First-principles data

Within r2SCAN, CoPdAs4 in P2/m is found to have an ε2^inter(0.5 eV) of 20, an ε2^inter(0.75 eV) of 14, an ε2^inter(1 eV) of 16, an ε2^inter(1.25 eV) of 22, an ε2^inter(1.5 eV) of 24 and an ε2^inter(2 eV) of 25.